Computed values

LiBiO3 [R3c] was studied in MACE-MPA-0 (machine-learned potential), where its volume of the conventional unit cell (hexagonal axes, 30 atoms) equals 363.2 Å³.